- monoclinic Sc₂Pt₃In₂ intermetallic (No. 12): DFT-r2SCAN average interband dielectric loss factor ε″ over the 800–2500 nm band 32
- orthorhombic silver telluride AgTe₂ (No. 58): r²SCAN+rVV10 average interband dielectric loss factor ε″ over the 800–2500 nm band 11
- Sc2NTe (R-3m): DFT-r2SCAN average interband dielectric loss factor ε″ over the 800–2500 nm band 8.4